DFT results

Hf-Si-O glass (cation ratio Hf:Si = 59:41)
functional: r2SCAN+rVV10
remark: a learned potential made the glass
specific heat capacity in the harmonic approximation at 500 K: 0.425 J g⁻¹ K⁻¹
specific heat capacity in the harmonic approximation at 600 K: 0.445 J g⁻¹ K⁻¹

Fe-Co-B glass (22 at.% Co and 10 at.% B, balance Fe)
functional: r²SCAN
remark: a learned potential made the glass; some cells are partly ordered
specific heat capacity in the harmonic approximation at 500 K: 0.459 J g⁻¹ K⁻¹
specific heat capacity in the harmonic approximation at 600 K: 0.465 J g⁻¹ K⁻¹

Ge-As-Te glass (33 at.% As and 32 at.% Te, balance Ge)
functional: r2SCAN+rVV10
remark: a learned potential made the glass
specific heat capacity in the harmonic approximation at 500 K: 0.270 J g⁻¹ K⁻¹
specific heat capacity in the harmonic approximation at 600 K: 0.271 J g⁻¹ K⁻¹

amorphous Zn68Sn25Al7 oxide
functional: r2SCAN+rVV10
remark: a learned potential made the glass
specific heat capacity in the harmonic approximation at 100 K: 0.206 J g⁻¹ K⁻¹
specific heat capacity in the harmonic approximation at 150 K: 0.299 J g⁻¹ K⁻¹
specific heat capacity in the harmonic approximation at 200 K: 0.370 J g⁻¹ K⁻¹
specific heat capacity in the harmonic approximation at 250 K: 0.422 J g⁻¹ K⁻¹
specific heat capacity in the harmonic approximation at 300 K: 0.460 J g⁻¹ K⁻¹
specific heat capacity in the harmonic approximation at 400 K: 0.507 J g⁻¹ K⁻¹

amorphous Si65Al30Y5 oxynitride with 55% N
functional: r2SCAN+rVV10
remark: a learned potential made the glass
specific heat capacity in the harmonic approximation at 100 K: 0.199 J g⁻¹ K⁻¹
specific heat capacity in the harmonic approximation at 150 K: 0.349 J g⁻¹ K⁻¹
specific heat capacity in the harmonic approximation at 200 K: 0.483 J g⁻¹ K⁻¹
specific heat capacity in the harmonic approximation at 250 K: 0.597 J g⁻¹ K⁻¹
specific heat capacity in the harmonic approximation at 300 K: 0.692 J g⁻¹ K⁻¹
specific heat capacity in the harmonic approximation at 400 K: 0.833 J g⁻¹ K⁻¹